First-principles data

With r2SCAN, we obtain for Nb2AlC MAX phase in P63/mmc an energy above hull of 1 meV/atom, a cohesive energy of 6.61 eV/atom, a states at Fermi level of 0.39 per eV per atom, an unenhanced Sommerfeld coefficient of 3.68 mJ/(mol K²) and a density of 6.41 g/cm³. Experimentally, it has a Sommerfeld coefficient of 6 mJ/(mol K²) (MAX phase, low-temperature heat capacity) and a density of 6.44 g/cm³ (ceramic). With r2SCAN, we obtain for niobium sulfide (Nb2S3) in C2/m an energy above hull of 76 meV/atom, a cohesive energy of 5.61 eV/atom, a states at Fermi level of 0.36 per eV per atom, an unenhanced Sommerfeld coefficient of 4.25 mJ/(mol K²) and a density of 5.19 g/cm³. Measurements on Nb2S3 (phase not stated) find a density of 6 g/cm³ (x-ray). Calculations on nickel rhodium platinum germanide (NiRhPtGe) in Fmmm with r2SCAN yield an energy above hull of 55 meV/atom, a cohesive energy of 5.25 eV/atom, a states at Fermi level of 0.47 per eV per atom, an unenhanced Sommerfeld coefficient of 4.40 mJ/(mol K²), a density of 13.29 g/cm³ and a formation energy with spin-orbit coupling of -0.321 eV/atom. Calculations on intermetallic TaPd5Pt6 in Immm with r2SCAN yield an energy above hull of 0.0 meV/atom, a cohesive energy of 5.53 eV/atom, a states at Fermi level of 1.05 per eV per atom, an unenhanced Sommerfeld coefficient of 29.5 mJ/(mol K²), a density of 17.14 g/cm³ and a formation energy with spin-orbit coupling of -0.315 eV/atom.